{"compound": "Zr2Ir2Zn", "space_group": "Immm, #71", "method": "r2SCAN", "wavelength at the reflectance minimum [nm]": 540, "reflectance R(λ_dip) [%]": 41}
{"compound": "Zr7In3N2", "space_group": "Cmmm, #65", "method": "r2SCAN", "wavelength at the reflectance minimum [nm]": 720, "reflectance R(λ_dip) [%]": 49}
{"compound": "RhPdZnSn", "space_group": "F-43m, #216", "method": "r2SCAN", "wavelength at the reflectance minimum [nm]": 460, "reflectance R(λ_dip) [%]": 33}
{"compound": "Mg6IrAg5", "space_group": "Immm, #71", "method": "r2SCAN", "wavelength at the reflectance minimum [nm]": 570, "reflectance R(λ_dip) [%]": 66}
{"compound": "CaZn2Ga3", "space_group": "P6/mmm", "method": "r2SCAN", "wavelength at the reflectance minimum [nm]": 530, "reflectance R(λ_dip) [%]": 63}
{"compound": "YSc3Zn8", "space_group": "P3m1", "method": "r2SCAN", "wavelength at the reflectance minimum [nm]": 400, "reflectance R(λ_dip) [%]": 38}
{"compound": "Zr4NbC5", "space_group": "I4/mmm, #139", "method": "r2SCAN", "wavelength at the reflectance minimum [nm]": 400, "reflectance R(λ_dip) [%]": 39}
{"compound": "Sr6Ag5In", "space_group": "Immm, #71", "method": "r2SCAN", "wavelength at the reflectance minimum [nm]": 580, "reflectance R(λ_dip) [%]": 36}
{"compound": "YIrCu4", "space_group": "F-43m", "method": "r2SCAN", "wavelength at the reflectance minimum [nm]": 620, "reflectance R(λ_dip) [%]": 51}
{"compound": "ZrCuZn5", "space_group": "P4/mmm, #123", "method": "r2SCAN", "wavelength at the reflectance minimum [nm]": 640, "reflectance R(λ_dip) [%]": 41}
{"compound": "LaYMgZn", "space_group": "F-43m, #216", "method": "r2SCAN", "wavelength at the reflectance minimum [nm]": 520, "reflectance R(λ_dip) [%]": 50}
{"compound": "La4BiAs3", "space_group": "Pmmm, #47", "method": "r2SCAN+rVV10", "wavelength at the reflectance minimum [nm]": 550, "reflectance R(λ_dip) [%]": 32}